{"formula": "rhombohedral Y₂BiTe", "sg": "R3̄m, no. 166", "case": "neutral oxygen at an interstitial site, 28-atom cell, from the pure elements", "xc": "DFT-HSE06", "remark": "doubtful: it includes the strain energy of another functional's geometry", "formation energy [eV]": -4.16}
{"formula": "fcc gold(111) deposited on monoclinic Bi₂Se₃O₁₀(100), lattice match 2", "xc": "r²SCAN+rVV10", "smallest cross-interface atomic separation [angstrom]": 2.64, "interfacial dipole energy [eV]": 0.219}
{"formula": "tetragonal MgZrSb", "sg": "I4/mmm, no. 139", "case": "(001) face, 14.7 Å film", "xc": "r²SCAN+SOC", "vacuum work function [eV]": 3.48}
{"formula": "triclinic KEuMo₂O₈", "sg": "P1̄, no. 2", "case": "at 600 K", "xc": "DFT-r2SCAN", "lattice contribution to the thermal conductivity [W/m·K]": 1.1, "κL (isotopically pure) [W/m·K]": 1.1, "phonon thermal conductivity for a grain size of 100 nm [W/m·K]": 1.0, "lattice thermal diffusivity [mm²/s]": 0.41, "constant-volume heat capacity [MJ/(m³ K)]": 2.62, "heat-capacity-weighted phonon–phonon linewidth in per cent of frequency": 6.5}
{"formula": "tetragonal HfTa₂", "sg": "I4/mmm, no. 139", "xc": "DFT-r2SCAN", "compression modulus [GPa]": 152}
{"formula": "orthorhombic Sc₄TiSe₃", "sg": "Cmmm, no. 65", "xc": "DFT-r2SCAN", "remark": "not the ground state", "calculated band gap [eV]": 0.00}
{"formula": "tetragonal MgAg₄Zn₄", "sg": "I4/mmm, no. 139", "xc": "DFT-r2SCAN", "temperature coefficient of resistivity at 300 K [% per K]": 0.35, "77 K resistivity [uOhm cm]": 1.2, "ρ_wire (8 nm, 300 K, best of three axes) [uOhm cm]": 14, "current-weighted MFP at 300 K [nm]": 16, "transport relaxation time τtr (Drude model, 300 K) [fs]": 11, "κel at 300 K from the Wiedemann–Franz relation [W/m·K]": 120}
{"formula": "tetragonal Pt₂CuGa", "sg": "I4/mmm, no. 139", "xc": "DFT-r2SCAN", "ΔHf [eV per atom]": -0.52}
{"formula": "triclinic C₈H₁₀ClNO₃", "sg": "P1̄, no. 2", "xc": "DFT-HSE06", "calculated minimum vertical gap between the valence and conduction bands [eV]": 3.78, "calculated Eg (with SOC) [eV]": 3.74}
{"formula": "triclinic C₂₆H₃₆Br₂N₄O₆", "sg": "P1̄, no. 2", "xc": "r²SCAN+rVV10 shifted to the HSE06 gap", "refractive index at 589 nm at 35° to the c axis": 1.54, "refractive index at 589 nm in a direction 45° from the a axis": 1.77, "refractive index at 589 nm in a direction 26° from the b axis": 1.92}
{"formula": "tetragonal Sc₅Co₄In", "sg": "P4/mmm, no. 123", "xc": "DFT-r2SCAN", "electric field gradient (EFG) Vzz at indium nuclei [×10²¹ V/m²]": -7.78, "EFG asymmetry (In)": 0.00, "absolute value of eQV_zz/h at the indium nucleus [MHz]": 145, "max. NQR freq. (In) [MHz]": 24.2}
{"formula": "monoclinic K₂Ag₂PuS₄", "sg": "C2/m, no. 12", "xc": "DFT-r2SCAN", "hull distance [meV/atom]": 0.0, "E_coh per atom [eV per atom]": 3.73, "ρ [g/cm3]": 5.05, "spin-orbit-corrected formation energy per atom [eV per atom]": -1.236}
{"formula": "tetragonal Tl₂CuBr₄", "sg": "P4/mmm, no. 123", "xc": "r²SCAN+U+rVV10", "first-neighbor distance r(Cu–Br) [angstrom]": 2.43, "first-neighbor distance r(Tl–Br) [angstrom]": 3.38}
{"formula": "akimotoite (MgSiO₃)", "case": "hafnium-on-magnesium substitution, 1 in 14", "xc": "DFT-PBEsol", "total spin magnetic moment of the cell [Bohr magnetons]": 1.926}
{"formula": "tetragonal V₅Mo₄Cr", "sg": "P4/mmm, no. 123", "xc": "DFT-r2SCAN", "d ln M/d ln V": 7.17, "bulk modulus [GPa]": 200}
{"formula": "orthorhombic TiNbAuZn", "sg": "Pmmm, no. 47", "xc": "DFT-r2SCAN", "visible light transmittance of a 10 nm film [%]": 29, "hyperbolic bandwidth [eV]": 0.00, "average interband dielectric loss factor ε″ over the 800–2500 nm band": 42}